Simulation summary

crystal & symmetry & system & theory & out-of-plane strain ε$_{⊥}$ for the (0001) orientation [%] \\
\hline
alpha-titanium & - & (0001) in-plane biaxial strain of +0.8% & DFT (PBEsol) & -0.698 \\
GaBNP & P3m1 & -1.5% biaxial strain in the (0001) plane & DFT (PBEsol) & 0.359 \\
wurtzite zinc sulfide & - & (0001) in-plane biaxial strain of -0.8% & DFT (PBEsol) & 0.502 \\
HfSn$_{3}$Se$_{8}$ & P-3m1 & (0001) in-plane biaxial strain of -3.6% & PBE+D3(BJ) & 3.156 \\